Simulation summary

Compound & Symmetry & Theory & Result \\
\hline
Sn$_{2}$Sr$_{3}$O$_{7}$ & Cmcm & r2SCAN & unit cell volume 681.6 Å³; number of formula units Z 4 \\
CaIrO3-type MgGeO$_{3}$ & - & r2SCAN & conventional cell volume (Z = 4) 181.9 Å³ \\
BAl$_{6}$PAs$_{6}$ & Imm2 & PET-MAD-S 1.6 (machine-learned potential) & volume of the unit cell 593.6 Å³; number of formula units Z 2 \\
GaWNbC & Pm & r2SCAN & unit cell volume 109.8 Å³; number of formula units Z 2 \\